DFT results

Within DFT (r2SCAN), Fe$_5$Sn$_7$ in I4mm is found to have a volume of the unit cell (24 atoms) of 468.0 Å³.
Within DFT (PBEsol), PbSnSeTe in P4/mmm is found to have a unit cell volume (Z = 1) of 120.3 Å³ and a volume per atom of 30.08 Å³.
W$_6$AlGe in Pm$\bar{3}$ was studied in r2SCAN+rVV10, where its cell volume V equals 121.6 Å³, its number of formula units Z equals 1 and its volume per atom equals 15.20 Å³.
Within PET-OMat-S (machine-learned potential), InAlSe$_3$ in Cc is found to have a unit cell volume of 574.6 Å³ and a number of formula units Z of 4.
Within r2SCAN+U, Cr$_2$Si$_5$O$_{12}$ in F222 is found to have a conventional cell volume of 1041 Å³ and a number of formula units Z of 4.
Within r2SCAN+U, NiGaO$_3$ in Ibca is found to have a cell volume V (80 atoms) of 778.4 Å³ and a volume per atom of 9.730 Å³.
Pt$_7$Ga in Fm$\bar{3}$m was studied in r2SCAN+SOC, where its cell volume V equals 484.3 Å³ and its number of atoms in the cell equals 32.
Within r2SCAN+rVV10, Cu$_2$BeSiO$_4$ in I$\bar{4}$2m is found to have a volume of the unit cell of 151.8 Å³, a number of atoms in the cell of 16 and a volume per atom of 9.490 Å³.